According to r²SCAN+D3(BJ), F2 La1 O2 Y1 (P4mm) has a Γ-point frequency of the computational cell's topmost phonon branch of 585.1 cm-1.

At the r2SCAN meta-GGA level, AlIn3S6 (Cm) shows a Γ-point frequency of the computational cell's topmost phonon branch of 491.7 cm-1 and an energy of mixing ΔE_mix (reference states: In2S3 and Al2S3, both in space group I41md) of -2.450 meV per atom.

According to SevenNet-l3i5 (machine-learned potential), cubic LaFeO3 (Pm-3m) has a Γ-point frequency of the computational cell's topmost phonon branch of 722.7 cm-1.

At the r2SCAN meta-GGA level, the barium bismuth oxide BaBi2O6 (P-31m) shows a Γ-point frequency of the computational cell's topmost phonon branch of 571.3 cm-1.